Computed values

compound & symmetry & functional & remark & result \\
\hline
Tl2Mn2SnS6 & C2/m & DFT-r2SCAN & - & cell volume V (Z = 2) 515.2 Å³; volume per atom 23.42 Å³ \\
vanadium niobium nitride VNbN$_{2}$ & P$\bar{6}$m2, no. 187 & PET-OMat-S (machine-learned potential) & - & cell volume V 39.63 Å³; number of atoms in the cell 4 \\
HfTa$_{3}$Nb$_{4}$ intermetallic & I4/mmm, no. 139 & PET-OMat-S (machine-learned potential) & - & cell volume V 598.1 Å³; number of atoms in the cell 32 \\
Sr$_{5}$CaSn$_{10}$ intermetallic & Amm2, no. 38 & DFT-r2SCAN & - & cell volume V 995.5 Å³; number of formula units Z 2; volume per atom 31.11 Å³ \\
titanium nitride Ti$_{3}$N$_{2}$ & R$\bar{3}$c, no. 167 & r2SCAN+rVV10 & - & cell volume V (hexagonal axes, Z = 6) 331.8 Å³ \\
MgIn2SiO6 & R-3 & SCAN+rVV10 & - & cell volume V (hexagonal axes) 302.8 Å³; number of formula units Z 3; volume per atom 10.09 Å³ \\
chromium tungsten oxide Cr$_{3}$WO$_{6}$ & R3, no. 146 & r2SCAN+U & - & cell volume V (hexagonal axes) 308.4 Å³; number of atoms in the cell 30; volume per atom 10.28 Å³ \\
infinite-layer SrCuO$_{2}$ & P4/mmm, no. 123 & HSE06+D3 & - & cell volume V 50.88 Å³; number of formula units Z 1 \\
CuAgIrBr6 & R3 & r2SCAN+D3(BJ) & - & cell volume V (hexagonal axes, 27 atoms) 677.5 Å³ \\
Cd$_{5}$Mn$_{3}$Se$_{4}$Te$_{4}$ & R3m, no. 160 & DFT-r2SCAN & not the ground state & cell volume V (hexagonal axes, Z = 3) 1475 Å³ \\
HfFeIrTl & F-43m & DFT-r2SCAN & - & cell volume V 261.7 Å³; number of atoms in the cell 16 \\
rocksalt gallium nitride & Fm$\bar{3}$m, no. 225 & DFT-PBE & - & cell volume V 78.04 Å³; number of formula units Z 4 \\
Si6C5Ge & Cm & CHGNet 0.3.0 (machine-learned potential) & - & cell volume V 285.0 Å³; number of atoms in the cell 24 \\
Hf$_{4}$W intermetallic & I4/m, no. 87 & DFT-PBEsol & - & cell volume V (10 atoms) 202.0 Å³ \\
La$_{5}$YAu$_{4}$Hg$_{2}$ intermetallic & I4mm, no. 107 & r2SCAN+SOC & - & cell volume V 645.5 Å³; number of atoms in the cell 24; volume per atom 26.89 Å³ \\
CaCd$_{2}$PSb & P3m1, no. 156 & DFT-PBE & - & cell volume V (Z = 1) 131.7 Å³ \\
yttrium bismuth oxide YBiO$_{3}$ & R$\bar{3}$, no. 148 & SevenNet-l3i5 (machine-learned potential) & - & cell volume V (hexagonal axes) 477.5 Å³; number of formula units Z 6 \\
GeTe (germanium telluride) & P6$_{3}$/mmc, no. 194 & DFT-r2SCAN & - & cell volume V (Z = 2) 108.9 Å³; volume per atom 27.24 Å³ \\
ZrTiW2N4 & I-4m2 & DFT-r2SCAN & - & cell volume V 166.8 Å³; number of atoms in the cell 16 \\
Ba$_{2}$La$_{5}$As$_{3}$S$_{4}$ & I4/mmm, no. 139 & DFT-r2SCAN & - & cell volume V (Z = 2) 820.4 Å³; volume per atom 29.30 Å³ \\
FeV$_{2}$SbO$_{8}$ & P1, no. 1 & r2SCAN+U & - & cell volume V (12 atoms) 124.3 Å³ \\
yttrium tantalum niobium oxide Y$_{2}$TaNbO$_{8}$ & C2, no. 5 & DFT (LDA) & - & cell volume V (24 atoms) 278.9 Å³ \\
magnesium gallium oxide Mg$_{6}$Ga$_{7}$O$_{16}$ & I$\bar{4}$3d, no. 220 & DFT-r2SCAN & - & cell volume V (116 atoms) 1598 Å³ \\
strontium lead hafnium oxide SrPbHf$_{2}$O$_{6}$ & Pmm2, no. 25 & DFT-PBEsol & - & cell volume V 139.0 Å³; number of formula units Z 1 \\
YCo5 & P6/mmm & PET-OMat-S (machine-learned potential) & - & cell volume V (6 atoms) 82.23 Å³; volume per atom 13.70 Å³ \\
MgYAl$_{4}$ intermetallic & Immm, no. 71 & DFT-r2SCAN & - & cell volume V (12 atoms) 238.4 Å³ \\
beryllium mercury sulfide BeHgS$_{2}$ & R3m, no. 160 & DFT-PBEsol & - & cell volume V (hexagonal axes, Z = 3) 231.3 Å³ \\
ZnCdGe$_{2}$P$_{3}$As & P1, no. 1 & DFT-PBEsol & - & cell volume V 172.6 Å³; number of atoms in the cell 8; volume per atom 21.58 Å³ \\
Hg3SSe2 & Cc & DFT-PBEsol & - & cell volume V 662.9 Å³; number of atoms in the cell 24; volume per atom 27.62 Å³ \\
zinc tin phosphide ZnSnP$_{14}$ & Pnma, no. 62 & WC & - & cell volume V 1246 Å³; number of formula units Z 4; volume per atom 19.46 Å³ \\
Lu$_{3}$SeS$_{2}$ & P$\bar{3}$m1, no. 164 & DFT-HSE06 & - & cell volume V 122.1 Å³; number of formula units Z 1 \\
3R-copper aluminum oxide & - & rigid-ion Morse (force field) & - & cell volume V (hexagonal axes) 118.1 Å³; number of atoms in the cell 12 \\